First-principles data

[r2SCAN+rVV10] ReSSe (P-3m1): volume of the conventional unit cell (6 atoms) = 113.4 Å³
[PET-OMAD-S+D3(BJ) (machine-learned potential)] Zn2CdHgSe4 (P-42m): unit cell volume (8 atoms) = 195.5 Å³
[r2SCAN+rVV10] PbCuI3 (R3m): unit cell volume (hexagonal axes, 15 atoms) = 534.0 Å³
[r2SCAN] CaZn4O5 (Cm): unit cell volume (20 atoms) = 254.2 Å³